First-principles data

Task: estimate the DFT (r2SCAN) result for GeV4Te4S4 (space group F-43m).
Answer: heat capacity at constant volume (50 K) 88 J/(mol K), heat capacity at constant volume (100 K) 186 J/(mol K), heat capacity at constant volume (200 K) 270 J/(mol K), heat capacity at constant volume (298 K) 298 J/(mol K), heat capacity at constant volume (600 K) 317 J/(mol K) and heat capacity at constant volume (1000 K) 321 J/(mol K)